r²SCAN with HSE06 band edges run on Li3NbO4 [P2/c, monoclinic], O-site Cl, site 4g at 0.26 0.14 0.02 (remark: further charges may be stable) finished: number of unpaired electrons in the +1 charge state = 0.00, number of unpaired electrons in the 0 charge state = 1, number of unpaired electrons in the -1 charge state = 0.00
DFT-HSE06 run on Rb3Sc3HfS8 [R-3m, rhombohedral] finished: calculated smallest direct gap = 2.50 eV, calculated band gap in the presence of spin-orbit coupling = 2.45 eV, calculated min. direct gap (incl. SOC) = 2.45 eV
DFT-HSE06 run on CsCoCl3·2H2O [Pcca, orthorhombic] finished: calculated smallest direct gap = 4.69 eV
DFT-r2SCAN run on NiPd4Au [Pmmm] finished: Pd–Pd nearest-neighbor distance = 2.60 Å, nearest-neighbour Ni–Pd distance = 2.66 Å, Au–Au nearest-neighbor distance = 2.77 Å
r²SCAN+U run on Ca3LaTi4O12 [Pm, monoclinic] finished: V/N = 12 Å³ per atom
r²SCAN+rVV10 run on alphaII-VO(PO4), neutral P vacancy defect, P-rich finished: defect formation enthalpy ΔH_f = 12.3 eV
DFT-r2SCAN run on MoCr5Ge2 [P-4m2] finished: Cr–Cr nearest-neighbor distance = 2.28 Å, nearest-neighbour Mo–Cr distance = 2.34 Å, nearest-neighbour Cr–Ge distance = 2.56 Å
DFT (LDA) run on Rh5Si3 [Pbam, orthorhombic], (010) facet, 10.1 Å film finished: calculated energy gap = 0.0 eV
DFT-r2SCAN run on Be3SiO5 [P-1, triclinic] finished: magnetic moment per atom = 0.0 μB/atom
DFT-r2SCAN run on CrMnAs [P4/nmm, tetragonal] finished: 298 K rms displacement ⟨u_c²⟩^(1/2) of chromium atoms = 0.082 Å, u_rms,⊥c(Cr, 298 K) = 0.093 Å, 298 K rms displacement ⟨u_c²⟩^(1/2) of manganese atoms = 0.085 Å, u_rms,⊥c(Mn, 298 K) = 0.112 Å, 298 K rms displacement ⟨u_c²⟩^(1/2) of arsenic atoms = 0.078 Å, u_rms,⊥c(As, 298 K) = 0.091 Å
r²SCAN+DMFT at 600 K with a fixed double counting, paramagnetic run on Mn6Co5Ga [Cmmm] finished: paramagnetic DMFT band gap = 0.0 eV, maximum DMFT instantaneous local moment √⟨m_z²⟩ = 3.49 Bohr magnetons, maximum persistent local magnetic moment along one axis in the paramagnetic state (DMFT) = 3.26 Bohr magnetons
r²SCAN+rVV10 with HSE06 band edges run on BiSbTe3 [P2/m, monoclinic], Te on the Bi site (remark: further charges may be stable) finished: zero-phonon transition energy for electron capture by the q = 0 defect = 0.35 eV, Franck–Condon shift for electron capture at charge 0 = 0.30 eV, mean energy of the phonons coupled to electron capture by a center of charge 0 = 8 meV, lower limit of the Huang-Rhys parameter for electron capture at q = 0 = 35.2, classical activation energy for non-radiative electron capture by a centre of charge 0 = 0.00 eV
DFT-r2SCAN run on CaLa2Zn [P4/mmm] finished: stiffness matrix element C11 = 48.8 GPa, stiffness matrix element C12 = 22.3 GPa, stiffness matrix element C13 = 17.0 GPa, stiffness matrix element C33 = 25.7 GPa, stiffness matrix element C44 = 22.3 GPa, stiffness matrix element C66 = 19.0 GPa
DFT-r2SCAN run on Sc4Zr5 [R-3m, rhombohedral] finished: K_0 = 74 GPa
DFT-r2SCAN run on ordered Cs0.6Li0.4I [Imm2, orthorhombic] finished: bandgap (r2SCAN, SOC not included) = 4.50 eV
PET-OMAD-S (machine-learned potential) run on InB4PSb3As [P1, triclinic] finished: v_L (polycrystal) = 5.604 km/s, isotropic aggregate V_S = 3.335 km/s, θ_D^el = 421.4 K